Ba2TiPdO6 in No. 225 by rSCAN → volume of the unit cell 512.3 Å³, number of formula units Z 4
Pb4Zr2Sb2O13 in No. 44 by r2SCAN → volume of the unit cell (Z = 2) 611.8 Å³, volume per atom 14.57 Å³